We ran r²SCAN on CsNbO3 (P21/c) and found that its ω_max is 876 cm^-1, its phonon band center is 312 cm^-1, its Θ_D from the first moment of the phonon DOS is 599 K, its largest gap in the phonon spectrum is 40 cm^-1, its zero-point energy is 58.0 meV per atom and its specific heat at constant volume at 298 K is 0.363 J/g·K.
We ran r²SCAN+rVV10 shifted to the HSE06 gap on RbPuGeTe3 (P21/m) and found that its calculated blueshift of the absorption onset from the bandgap is 0.28 eV, its optical absorption edge at 10 μm⁻¹ (direct transitions only) is 1.99 eV, its absorption coefficient at 589 nm from direct transitions is 10 per μm and its η_max of an ideal 0.5 μm thick solar cell (direct transitions only) is 25.4 %.
When p-type carriers in Zn2GaO2N (Cmc21) is calculated with HSE06+SOC, the peak τ-scaled power factor σS²/τ at 300 K is 11 ×10¹⁰ W/(m K² s), the peak τ-scaled power factor σS²/τ at 600 K is 33 ×10¹⁰ W/(m K² s) and the peak τ-scaled power factor σS²/τ at 900 K is 50 ×10¹⁰ W/(m K² s).
We ran r²SCAN+rVV10 on Ba3In2O6(001) [I4/mmm] on Th3P4(100) [I-43d] and found that its W_sep is 1.51 J m⁻² and its closest atomic contact across the interface is 2.11 Å.
We ran r²SCAN on the (101) surface of Ag5(PO4)Se (P4/nmm) (ending in 2 O over O, from the bulk band edges) and found that its surface ionization potential is 5.64 eV.
When Ga2SiO4F2 (Pnma) is calculated with HSE06, the optical dielectric constant is 2.85, the index of refraction (n) is 1.69, the birefringence is 0.031, the sub-bandgap reflectance is 0.066 and the electronic polarizability is 8.44 Å³ per formula unit.
We ran r²SCAN on K3AgCr2O8 (P-3m1) and found that its n(K 3p) per atom summed over filled states is 6.0, its K 3p-band center vs. VBM (occupied states) is -11.92 eV, its n(Ag 4d) per atom summed over filled states is 9.8, its Ag 4d-band center vs. VBM (occupied states) is -1.26 eV, its n(Cr 3d) per atom summed over filled states is 3.9 and its Cr 3d-band center vs. VBM (occupied states) is -4.22 eV.
When CrMo3Ru2 (R-3m) (+2.4% biaxial strain in the (11-20) plane, other dimensions held) is calculated with r²SCAN, the ⟨d_NN⟩ is 2.648 Å, the minimum first-shell distance around Cr is 2.509 Å and the largest Cr–ligand distance in the first coordination shell is 2.524 Å.
We ran r²SCAN on IrAl6Ge2 (P-62m) and found that its Re(ε) at 633 nm is 16 and its imaginary dielectric function ε_2(633 nm) is 36.
We ran r²SCAN+SOC on YbZn2As2 (P-3m1) (remark: The undoped crystal's own electrons and holes change the coefficient by 10 μV/K or more up to 10²¹ per cm³ at 300 K, up to 10²¹ at 600 K and up to 10²¹ at 900 K, and the second set's often at heavier doping and lower temperature too. Those values, of which some even have their sign reversed, hang on the overlap, and on giving electrons and holes the same relaxation time. r2SCAN can close a real gap. HSE06 gives these bands a gap of 0.55 eV; The holes are so heavy that they may hop rather than move in bands, which the calculation assumes) and found that its intrinsic S at T = 300 K (DOS scattering model) is -106 uV/K, its intrinsic S at T = 600 K (DOS scattering model) is -60 uV/K and its intrinsic S at T = 900 K (DOS scattering model) is -53 uV/K.
When a (110)-oriented zinc-blende SnGe surface is calculated with r²SCAN, the surface energy γ is 0.85 J m⁻².
We ran optB86b-vdW on ZnCo2O4 (Fd-3m) and found that its formation energy per atom is -1.38 eV per atom.
We ran r²SCAN+rVV10 on BiTh4Te3 (P4/mmm) and found that its formation energy per atom is -1.14 eV per atom.
When Mg4AuZn (I422) is calculated with r²SCAN, the magnitude of e²qQ/h at the Zn site is 12.1 MHz and the maximum zinc nuclear quadrupole resonance (NQR) frequency is 3.63 MHz.
We ran r²SCAN+rVV10 on Ca4GeI4 (C2/m) and found that its electron mass parallel to the b-axis is 0.38 m_0, its electron effective mass at 5° from [10−1] is 0.49 m_0 and its m_e* at 20° from the ab-plane normal is 0.68 m_0.
When an Y substitutional on La in A-La2O3 (in the growth that favours it most) is calculated with r²SCAN with HSE06 band edges (remark: further charges may be stable), the formation energy (charge +2, Fermi level at VBM) is -1.23 eV and the formation energy (charge 0, Fermi level at VBM) is 0.40 eV.